At the DFT-HSE06 level, Ga replacing P in ZB indium(III) phosphide (remark: Ga_P(+1) can rearrange into a lower defect) shows a charge-state transition level (4+/+) referenced to the VBM of 0.06 eV, a charge-state transition level (4+/+) under the CBM of 1.29 eV, a charge-state transition level (+/0) referenced to the VBM of 0.53 eV and a donor ionization energy (+/0) of 0.83 eV.
At the r2SCAN+rVV10 level, ZnCaBaAs2 (space group Cmc21, orthorhombic) (300 K) shows a cubic anharmonicity of the forces at classical thermal amplitudes as a percentage of the harmonic term of 19, a percentage contribution of four-phonon processes to the scattering of heat-carrying phonons of 6 and a percentage of lattice thermal conductivity from wave-like tunnelling of 5.
At the DFT-r2SCAN level, Ni4IrPd (space group P4/mmm) shows a nearest-neighbour spacing d(Ni–Ni) of 2.46 Å, a Ni–Ir nearest-neighbor distance of 2.59 Å and a nearest-neighbour spacing d(Pd–Pd) of 2.62 Å.
According to DFT-r2SCAN, Zn3Ru4Nb2 (space group P-3m1, trigonal) has a C_abs/V of a small sphere in water (400–700 nm) of 7.3 μm²/μm³ and a C_abs/V of a small sphere in water (700–1350 nm) of 2.6 μm²/μm³.
At the HSE06 + spin-orbit coupling level, SnRhTe (space group P21/c, monoclinic) shows an intrinsic Seebeck coefficient at 300 K of 189 uV/K, an intrinsic Seebeck coefficient at 600 K of 71 uV/K and an intrinsic Seebeck coefficient at 900 K of 44 uV/K.
According to r2SCAN+rVV10, the (11-28) PtYAs surface (space group P63/mmc, hexagonal) has a surface energy σ of 1.4 J m-2.
At the DFT-HSE06 level, Pb3Zn3TeO14P2 (space group P321, trigonal) shows a high-frequency dielectric constant ε∞ of 3.53, an optical refractive index of 1.88, a refractive index anisotropy (Δn) of 0.020, a normal-incidence reflectance below the band gap of 0.093 and an electronic part of the polarisability (αel) of 34.7 Å³ per formula unit. As measured, Pb3Zn3TeO14P2 (kuksite, Cmmm) has a refractive index of 1.971 (at 589 nm, least principal value).
According to DFT-PBEsol, Ni7Si (space group Fm-3m) has a V/N of 10 Å³/atom.
According to r2SCAN+U shifted to the HSE06 gap, Sr2FeWO6 (space group P-1) has a n∞ of 2.23, a high-frequency dielectric constant ε∞ of 4.95, an index of refraction n for 589 nm light of 2.51, a zero-frequency electronic birefringence Δn(0) of 0.053, a birefringence Δn at 589 nm of 0.217 and a direct absorption onset at α = 1 μm⁻¹ of 2.20 eV.
At the DFT-r2SCAN level, antiperovskite TlTi3C shows a ρ_calc of 7.83 g/cm³, an energy relative to competing phases of 15 meV atom⁻¹, a cohesive energy per atom of 5.28 eV per atom and a N(EF) of 0.58 per eV per atom.
At the r2SCAN+rVV10 level, AgRb2AsCl6 (space group Fm-3m, cubic) shows a formation energy from the elements of -1.4 eV per atom.
At the r2SCAN+SOC level, Zn2AgMo (space group P4/mmm, tetragonal) shows a formation energy from the elements of 0.0 eV per atom.
At the DFT-r2SCAN level, Li4RhH6 (space group R-3c) shows an intraband plasma frequency of 3.35 eV, an rms band velocity at the Fermi level of 4.39 ×10⁵ m/s, a product of electrical resistivity ρ and carrier mean free path λ of 20.4 ×10⁻¹⁶ Ω m², a smallest intraband plasma frequency of 3.34 eV, a maximum plasma frequency of 3.38 eV and a ρλ along the most favorable axis of 19.0 ×10⁻¹⁶ Ω m².
According to DFT-r2SCAN, NpK2RbF6 (space group P21/c, monoclinic) has a V/N of 21 Å³/atom.
At the r2SCAN+rVV10 with HSE06 band edges level, Si replacing Ga in Ga4HgSb4Te (space group R3m, rhombohedral) (lattice site 3a (0 0 0.4), growth environment most favourable for its incorporation) shows a formation energy at the VBM for charge state +1 of 0.33 eV and a formation energy at the VBM for charge state 0 of 0.90 eV.
According to r2SCAN+U, AuMn5Ag6F36 (space group P-1, triclinic) has a largest local moment of 2.48 Bohr magnetons, a μ_0M_s of 0.19 T and a ferromagnetic stabilization energy relative to the lowest competing magnetic order of -14 meV per magnetic atom.